We ran r2SCAN+SOC on Rh₂AgCu₃ (P4/mmm) (remark: another spin order may be lower) and found that its magnetic moment is 1.58 μB per formula unit.
When Ti₃VIn₂ (Amm2) is calculated with AM05, the magnetic moment is 0.31 μB per formula unit.
We ran r²SCAN on OsSbTe (P2₁/c) and found that its magnetic moment is 0.00 μB per formula unit.
We ran r²SCAN on VRh₂ (Immm) and found that its total magnetic moment is 0.00 μB per formula unit.